First-principles data

We ran DFT-HSE06 on HgSnF6 (R-3, #148) and found that its calculated band gap is 4.52 eV.
We ran DFT-r2SCAN on Rb4ZrO4 (P-1, #2) and found that its calculated band gap is 3.27 eV.